[DFT-HSE06] Lu4In2O9 in C2/m: mean atomic volume = 12.7 Å³/atom
[r2SCAN+U] LiMnPO4 in I-4: ρ = 2.97 g/cc [observed: LiMnPO4 (lithiophilite, Pnma): density = 3.5 g/cm³]